Computed values

## SnCu6Ge (P4/mmm)
HISS results
volume of the conventional unit cell: 107.9 Å³
number of formula units Z: 1

## Pb2ScNbO6 (R3m)
r2SCAN+rVV10 results
cell volume V (hexagonal axes): 408.0 Å³
number of formula units Z: 3
volume per atom: 13.60 Å³

## monoclinic CoSb2 (P21/c)
r2SCAN results
cell volume: 240.4 Å³
number of formula units Z: 4
volume per atom: 20.04 Å³

## PbCaFeNbO6 (F-43m)
PBE results
unit-cell volume: 489.1 Å³
number of atoms in the cell: 40

## IrGe (Pnma)
PBEsol results
unit cell volume: 123.3 Å³
number of formula units Z: 4
volume per atom: 15.42 Å³

## Ge2Sb2Se5 (Cm)
PET-MAD-S 1.6 (machine-learned potential) results
unit cell volume: 485.6 Å³
number of atoms in the cell: 18

## LiAlSe2 (I-42d)
PBEsol results
cell volume: 366.2 Å³
number of atoms in the cell: 16

## In2Ca2S5 (P-3m1)
r2SCAN+D3(BJ) results
volume of the conventional unit cell (9 atoms): 223.9 Å³
volume per atom: 24.88 Å³

## HgCu2GeSeS3 (Cm)
r2SCAN+rVV10 results
cell volume V (16 atoms): 326.2 Å³

## CoTi7 (Im-3m)
r2SCAN results
volume of the unit cell: 253.6 Å³
number of formula units Z: 2

## La2BaO2 (I4/mmm)
r2SCAN results
cell volume: 339.5 Å³
number of atoms in the cell: 10

## Ni2LaBaAs2 (P-3m1)
PBEsol results
cell volume: 128.8 Å³
number of formula units Z: 1
volume per atom: 21.47 Å³

## Ir8Ru (I4/mmm)
r2SCAN results
volume of the unit cell: 253.8 Å³
number of formula units Z: 2

## AgGdMg2 (I4/mmm)
r2SCAN results
volume of the unit cell: 176.0 Å³
number of formula units Z: 2
volume per atom: 22.00 Å³

## SnScTe (P4/nmm)
r2SCAN results
unit cell volume (6 atoms): 151.7 Å³

## Mg4In (I4/m)
r2SCAN results
volume of the unit cell (Z = 2): 224.6 Å³

## VHf2C3 (I4/mmm)
SevenNet-0 (machine-learned potential) results
unit cell volume: 137.9 Å³
number of atoms in the cell: 12

## NbTi2N3 (C2/m)
PBEsol results
conventional cell volume (Z = 4): 233.1 Å³
volume per atom: 9.714 Å³

## Al32O47 (C2)
r2SCAN results
volume of the conventional unit cell (Z = 2): 1357 Å³

## C10H5ClF2N2OS (P-1)
r2SCAN+rVV10 results
cell volume V: 503.8 Å³
number of atoms in the cell: 44

## Bi3Ca (P63/mmc)
r2SCAN results
conventional cell volume (8 atoms): 250.8 Å³

## ordered AlSBr0.25Cl0.25I0.5 (P1)
r2SCAN+D3(BJ)-ATM results
cell volume V: 341.2 Å³
number of atoms in the cell: 12

## NbZr5C5 (C2/m)
r2SCAN+D3(BJ)-ATM results
volume of the conventional unit cell: 302.1 Å³
number of atoms in the cell: 22
volume per atom: 13.73 Å³

## RuPoBr6 (P-1)
r2SCAN+rVV10 results
unit cell volume (32 atoms): 954.9 Å³
volume per atom: 29.84 Å³